Calculated properties

TlInGa2Br8 (I-4m2)
functional: r2SCAN+rVV10
electron mass (in the ab plane): 0.46 m_e
electron mass (along c): 47 m_e